Computed values

At the r²SCAN level, K3I2Br (space group P-3m1) shows a calculated density of 3.00 g/cm^3, an E_hull (compound itself excluded from the hull) of 6 meV per atom and an E_coh of 2.86 eV atom⁻¹.